Calculated properties

Mg₂Rh₃Sn in Cmmm by DFT (r2SCAN) => 450 nm reflectance 54 %, 550 nm reflectance 53 %, 633 nm reflectance 55 %, 650 nm reflectance 55 %
KBiS₂(10-14) deposited on LiZnP(110) by r2SCAN+rVV10 => work of separation 0.684 J m-2, shortest nearest-neighbour distance across the interface 2.42 Å, interface dipole (ID) -1.06 eV
CeCrBO₅ in C2/c by r2SCAN+U => nearest-neighbour B–O distance 1.48 Å, nearest-neighbour Cr–O distance 1.85 Å, nearest-neighbour Ce–O distance 2.11 Å
Fe₇Ir (100) surface in I4/mmm, 6.0 Å film by DFT (r2SCAN) => mean distance to the closest neighbouring atom 2.484 Å, film thickness (nucleus to nucleus) 4.122 Å, shortest interatomic distance d_min 2.464 Å
LiScTe₂ in P-3m1 by rSCAN => effective mass of electrons 0.58 mₑ
ordered MgSe₀.₈S₀.₂ in Immm, Fe substitutional on Mg, site 4i at 0 0 0.2, in the growth that favours it most by r2SCAN with HSE06 band edges => formation energy in the +2 charge state with the Fermi level at the valence band maximum 0.08 eV, formation energy in the +1 charge state with the Fermi level at the valence band maximum -0.25 eV, formation energy in the 0 charge state with the Fermi level at the valence band maximum 0.58 eV, formation energy in the -1 charge state with the Fermi level at the valence band maximum 3.12 eV, formation energy in the -2 charge state with the Fermi level at the valence band maximum 6.57 eV
ScPdZn₂ in Fm-3m by DFT (r2SCAN) => Sc 3d projected DOS at the Fermi level (states/eV per Sc atom) 0.88, Pd 4d projected DOS at the Fermi level (states/eV per Pd atom) 0.15, Zn 3d projected DOS at the Fermi level (states/eV per Zn atom) 0.008
MnPt₅Ge in P4/mmm by DFT (r2SCAN) => logarithmic derivative of the magnetic moment with respect to volume 0.30, B 210 GPa
Ba₃Ag₄In₄ in Immm by DFT (r2SCAN) => DOS at EF 0.71 per eV per atom
EuMo₂Ge₂N in P4/mmm by DFT (r2SCAN) => mean atomic volume 16 Å³/atom
matteuccite (NaHSO₄·H₂O) by DFT (r2SCAN) => S quadrupolar coupling constant CQ (absolute value) 9.46 MHz, maximum sulfur nuclear quadrupole resonance (NQR) frequency 4.74 MHz
Ti3NbAu2C2 in P3m1 by DFT (r2SCAN) => shear modulus G 68 GPa, Young's modulus 180 GPa
ordered MgGeAs₁.₅P₀.₅ in C2 by DFT (r2SCAN) => highest infrared-active longitudinal optical mode frequency 381 cm-1
antimony-tellurium-selenium glass (23 at.% Sb, 39 at.% Te and 38 at.% Se) by r2SCAN+rVV10 (remark: a learned potential made the glass; this method failed its lab check; its conductivities tend to be low) => AF thermal conductivity at 100 K 0.140 W/(m K), AF thermal conductivity at 150 K 0.146 W/(m K), AF thermal conductivity at 200 K 0.149 W/(m K), AF thermal conductivity at 250 K 0.150 W/(m K), AF thermal conductivity at 400 K 0.151 W/(m K), AF thermal conductivity at 500 K 0.151 W/(m K)
VRuCoNi in Pmmm by mBEEF (remark: doubtful: it includes the strain energy of another functional's geometry) => ΔHf -0.2 eV per atom
CdRh2O4 in Fd-3m by DFT (r2SCAN) => average phonon frequency of the Cd atoms 130 cm-1, average phonon frequency of the Rh atoms 258 cm-1, average phonon frequency of the O atoms 492 cm-1